At the GGA-PBEsol level, Al2 Ga3 Zn1 Zr2 (space group I4mm) shows a cell volume V (16 atoms) of 267.5 Å³.